r2SCAN+rVV10 gives Ga₂Se₅ (space group I4/m) (at 300 K) a lattice thermal conductivity along the a axis of 2.9 W/m-K, a κ_lat (b axis) of 2.9 W/m-K and a lattice thermal conductivity along [001] of 5.2 W/m-K. r2SCAN+rVV10 predicts that Au₂BaGeSe₂S₂ (space group C2) (at 600 K) has a lattice thermal conductivity along the a axis of 0.67 W/m-K, a κ_lat (b axis) of 0.30 W/m-K and a lattice thermal conductivity along [001] of 0.91 W/m-K. DFT (r2SCAN) predicts that TiCaTeO₆ (space group P312) (at 300 K) has a lattice thermal conductivity of 7.1 W/m-K, a lattice contribution to thermal conductivity in the isotopically pure limit of 7.2 W/m-K, a lattice thermal conductivity at a grain size of 100 nm of 4.9 W/m-K, a lattice thermal diffusivity α_L of 3.0 mm²/s, a ρc_v of 2.37 MJ/(m³ K) and a heat-capacity-weighted phonon–phonon linewidth in per cent of frequency of 1.7. r2SCAN+U gives FeGeMoO₆ (space group P4₂nm) (at 300 K) a lattice thermal conductivity of 14 W/m-K, a lattice contribution to thermal conductivity in the isotopically pure limit of 14 W/m-K, a lattice thermal conductivity at a grain size of 100 nm of 8.6 W/m-K, a lattice thermal diffusivity α_L of 4.8 mm²/s, a ρc_v of 2.93 MJ/(m³ K) and a heat-capacity-weighted phonon–phonon linewidth in per cent of frequency of 1.7. DFT (r2SCAN) gives CaRuO3 (space group Pnma) (at 300 K) (remark: metallic, and in good metals electrons carry most of the heat; the lattice part leaves out scattering by electrons, so may be too high) a lattice thermal conductivity of 8.7 W/m-K, a lattice contribution to thermal conductivity in the isotopically pure limit of 8.8 W/m-K, a lattice thermal conductivity at a grain size of 100 nm of 6.0 W/m-K, a lattice thermal diffusivity α_L of 3.0 mm²/s, a ρc_v of 2.92 MJ/(m³ K) and a heat-capacity-weighted phonon–phonon linewidth in per cent of frequency of 1.4. r2SCAN+U predicts that CrSiF₆ (space group P1̄) (at 600 K) has a lattice thermal conductivity along the a axis of 2.1 W/m-K, a κ_lat (b axis) of 1.9 W/m-K and a lattice thermal conductivity along [001] of 2.9 W/m-K. DFT (r2SCAN) predicts that CuBa₂O₂F₂ (space group I4/mmm) (at 300 K) has a lattice thermal conductivity of 3.5 W/m-K, a lattice contribution to thermal conductivity in the isotopically pure limit of 3.6 W/m-K, a lattice thermal conductivity at a grain size of 100 nm of 2.9 W/m-K, a lattice thermal diffusivity α_L of 1.5 mm²/s, a ρc_v of 2.33 MJ/(m³ K) and a heat-capacity-weighted phonon–phonon linewidth in per cent of frequency of 3.8. DFT (r2SCAN) gives PtLaSr₂O₆ (space group P2₁/c) (at 300 K) a lattice thermal conductivity of 2.3 W/m-K, a lattice contribution to thermal conductivity in the isotopically pure limit of 2.3 W/m-K, a lattice thermal conductivity at a grain size of 100 nm of 1.8 W/m-K, a lattice thermal diffusivity α_L of 0.99 mm²/s, a ρc_v of 2.35 MJ/(m³ K) and a heat-capacity-weighted phonon–phonon linewidth in per cent of frequency of 3.6. r2SCAN+rVV10 predicts that Cr₂MnSe₆ (space group C2/m) (at 300 K) (remark: metallic, and in good metals electrons carry most of the heat; the lattice part leaves out scattering by electrons, so may be too high) has a lattice thermal conductivity of 6.6 W/m-K, a lattice contribution to thermal conductivity in the isotopically pure limit of 6.7 W/m-K, a lattice thermal conductivity at a grain size of 100 nm of 4.4 W/m-K, a lattice thermal diffusivity α_L of 3.4 mm²/s, a ρc_v of 1.91 MJ/(m³ K) and a heat-capacity-weighted phonon–phonon linewidth in per cent of frequency of 1.0. DFT (r2SCAN) predicts that BaCaTi2O6 (space group Amm2) (at 600 K) has a lattice thermal conductivity along the a axis of 3.7 W/m-K, a κ_lat (b axis) of 3.0 W/m-K and a lattice thermal conductivity along [001] of 2.4 W/m-K. DFT (r2SCAN) predicts that SrSb₂O₆ (space group P6₃/mcm) (at 300 K) has a lattice thermal conductivity of 11 W/m-K, a lattice contribution to thermal conductivity in the isotopically pure limit of 11 W/m-K, a lattice thermal conductivity at a grain size of 100 nm of 6.8 W/m-K, a lattice thermal diffusivity α_L of 5.4 mm²/s, a ρc_v of 2.10 MJ/(m³ K) and a heat-capacity-weighted phonon–phonon linewidth in per cent of frequency of 0.94. r2SCAN+rVV10 gives Au₃Rb₅O₂ (space group Pbam) (at 300 K) a lattice thermal conductivity of 0.47 W/m-K, a lattice contribution to thermal conductivity in the isotopically pure limit of 0.47 W/m-K, a lattice thermal conductivity at a grain size of 100 nm of 0.43 W/m-K, a lattice thermal diffusivity α_L of 0.35 mm²/s, a ρc_v of 1.36 MJ/(m³ K) and a heat-capacity-weighted phonon–phonon linewidth in per cent of frequency of 5.9. r2SCAN+U predicts that MoV₂CrO₆ (space group R3) (at 300 K) has a lattice thermal conductivity of 19 W/m-K, a lattice contribution to thermal conductivity in the isotopically pure limit of 19 W/m-K, a lattice thermal conductivity at a grain size of 100 nm of 10 W/m-K, a lattice thermal diffusivity α_L of 6.5 mm²/s, a ρc_v of 2.95 MJ/(m³ K) and a heat-capacity-weighted phonon–phonon linewidth in per cent of frequency of 0.89. DFT (r2SCAN) predicts that rosiaite (PbSb₂O₆) (at 600 K) has a lattice thermal conductivity along the a axis of 3.5 W/m-K, a κ_lat (b axis) of 3.5 W/m-K and a lattice thermal conductivity along [001] of 1.4 W/m-K. r2SCAN+rVV10 gives Hg₂KO₂I (space group P6₂22) (at 300 K) a lattice thermal conductivity along the a axis of 1.5 W/m-K, a κ_lat (b axis) of 1.5 W/m-K and a lattice thermal conductivity along [001] of 0.47 W/m-K. DFT (r2SCAN) gives CaGe₂O₅ (space group Pbam) (at 300 K) a lattice thermal conductivity of 10 W/m-K, a lattice contribution to thermal conductivity in the isotopically pure limit of 11 W/m-K, a lattice thermal conductivity at a grain size of 100 nm of 6.2 W/m-K, a lattice thermal diffusivity α_L of 3.8 mm²/s, a ρc_v of 2.75 MJ/(m³ K) and a heat-capacity-weighted phonon–phonon linewidth in per cent of frequency of 1.3. DFT (r2SCAN) gives TiLuO₃Cl (space group C2/m) (at 600 K) a lattice thermal conductivity along the a axis of 2.1 W/m-K, a κ_lat (b axis) of 3.1 W/m-K and a lattice thermal conductivity along [001] of 1.4 W/m-K. DFT (r2SCAN) predicts that SrTlF₅ (space group C2/c) (at 300 K) has a lattice thermal conductivity along the a axis of 1.7 W/m-K, a κ_lat (b axis) of 1.2 W/m-K and a lattice thermal conductivity along [001] of 1.5 W/m-K. DFT (r2SCAN) gives SrBiCuOSe2 (space group P21/m) (at 300 K) a lattice thermal conductivity along the a axis of 0.88 W/m-K, a κ_lat (b axis) of 1.4 W/m-K and a lattice thermal conductivity along [001] of 0.71 W/m-K. DFT (r2SCAN) gives ordered In₀.₂₅Ga₀.₇₅N (space group P4̄3m) (at 600 K) a lattice thermal conductivity of 40 W/m-K, a lattice contribution to thermal conductivity in the isotopically pure limit of 43 W/m-K, a lattice thermal conductivity at a grain size of 100 nm of 20 W/m-K, a lattice thermal diffusivity α_L of 13 mm²/s, a ρc_v of 3.06 MJ/(m³ K) and a heat-capacity-weighted phonon–phonon linewidth in per cent of frequency of 0.59. DFT (r2SCAN) gives Sr2LuNbO6 (space group P21/c) (at 300 K) a lattice thermal conductivity along the a axis of 3.0 W/m-K, a κ_lat (b axis) of 3.0 W/m-K and a lattice thermal conductivity along [001] of 3.0 W/m-K. r2SCAN+rVV10 gives ordered Hg₀.₅Zn₀.₅Te (space group Cm) (at 300 K) a lattice thermal conductivity of 0.99 W/m-K, a lattice contribution to thermal conductivity in the isotopically pure limit of 1.0 W/m-K, a lattice thermal conductivity at a grain size of 100 nm of 0.72 W/m-K, a lattice thermal diffusivity α_L of 0.77 mm²/s, a ρc_v of 1.29 MJ/(m³ K) and a heat-capacity-weighted phonon–phonon linewidth in per cent of frequency of 4.4. r2SCAN+rVV10 gives BeBr₂ (space group Ibam) (at 300 K) a lattice thermal conductivity of 2.7 W/m-K, a lattice contribution to thermal conductivity in the isotopically pure limit of 2.7 W/m-K, a lattice thermal conductivity at a grain size of 100 nm of 2.3 W/m-K, a lattice thermal diffusivity α_L of 2.0 mm²/s, a ρc_v of 1.37 MJ/(m³ K) and a heat-capacity-weighted phonon–phonon linewidth in per cent of frequency of 2.7. r2SCAN+rVV10 predicts that PaS2I (space group Pmmn) (at 300 K) has a lattice thermal conductivity along the a axis of 6.2 W/m-K, a κ_lat (b axis) of 4.3 W/m-K and a lattice thermal conductivity along [001] of 0.99 W/m-K.